We ran r2SCAN+rVV10 on F-43m InSb(110) on Pnma SrHfO3(001) and found that its work of interfacial separation is 0.778 J/m^2, its minimum distance across the interface d_min is 2.16 angstrom and its interface dipole is 0.702 eV.